First-principles data

Formula & Symmetry & System & Functional & Result \\
\hline
FrAg2CuSe2 & C2/m & neutral Fr vacancy, 24-atom cell & DFT-HSE06 & calculated widest gap in the density of states around E$_F$ 2.792 eV; calculated energy separation between the highest filled and lowest empty states 0.000 eV \\
ScPdZnO$_4$ & C2/c & - & DFT-r2SCAN & splitting between the top valence band and the next same-spin band 0.00 eV \\